Task: estimate the r2SCAN with HSE06 band edges result for substitutional silicon on the aluminum site in aluminium orthovanadate (space group #2) (2i site at (0.46, 0.38, 0.71), under the growth conditions most favorable for the defect) (remark: further charges may be stable).
Answer: formation energy (charge +1, Fermi level at VBM) -1.92 eV and formation energy (charge 0, Fermi level at VBM) 1.66 eV